PtAl2 (C1) evaluated at 1 on the Al-richness scale by VASP (PBEsol) => proportion of the predominant facets 59.6 %, avg. workfunction 4.26 eV, work-function variation 138 meV, mean surface stress -0.242 N/m